## ZrNb5C6 [C2/m], no spin
r²SCAN results
D_calc: 7.54 g/cm^3
cohesive energy of the solid: 7.66 eV per atom
total DOS at the Fermi energy: 0.356 per eV per atom

## monoclinic CaNd2Ga2O7 [Cc, no. 9]
r²SCAN results
D_calc: 6.59 g/cm^3
E_compound − E_competing phases: 37 meV per atom

## Nb(SeO3)F3 [R-3]
r²SCAN+rVV10 results
D_calc: 4.06 g/cm^3
E_compound − E_competing phases: 45 meV per atom
cohesive energy of the solid: 4.85 eV per atom

## trigonal As9F [P3, no. 143]
r²SCAN+rVV10 results
D_calc: 3.17 g/cm^3
E_compound − E_competing phases: 85 meV per atom
cohesive energy of the solid: 3.06 eV per atom

## La-Y-Al-O-N glass (cation ratio La:Y:Al = 54:24:22, N/(N+O) = 0.48)
r²SCAN+rVV10 results
remark: a learned potential made the glass
material density: 5.49 g/cm^3

## tetragonal Ba6Hf3TaMoTcO18 [P4mm, no. 99]
r²SCAN results
D_calc: 7.96 g/cm^3
E_compound − E_competing phases: 17 meV per atom
cohesive energy of the solid: 6.64 eV per atom

## gamma-Ir2Zn11
revTPSS results
D_calc: 10.23 g/cm^3
total DOS at the Fermi energy: 0.32 per eV per atom

## HfLaZrTiOx glass (Hf:La:Zr:Ti = 42:31:16:11)
r²SCAN+rVV10 results
remark: a learned potential made the glass
material density: 7.158 g/cm^3
Young's modulus: 122.435 GPa
mean cationic coordination number ⟨CN⟩: 6.552
average bond distance: 2.238 Å
energy of formation ΔEf: -3.711 eV per atom

## Y2Mn5Co12 [R-3m]
r²SCAN results
D_calc: 7.52 g/cm^3
E_compound − E_competing phases: 112 meV per atom
cohesive energy of the solid: 4.30 eV per atom
total DOS at the Fermi energy: 0.41 per eV per atom

## hafnium aluminum oxide glass (Al/(Hf+Al) = 0.12)
r²SCAN+rVV10 results
remark: a learned potential made the glass
material density: 9.084 g/cm^3
Young's modulus: 157.495 GPa
mean cationic coordination number ⟨CN⟩: 6.319
average bond distance: 2.089 Å
energy of formation ΔEf: -3.677 eV per atom

## monoclinic BaZr4N6 [P2/c, no. 13]
revTPSS results
D_calc: 5.70 g/cm^3

## TmMoO4Cl [C2/m]
r²SCAN results
D_calc: 5.20 g/cm^3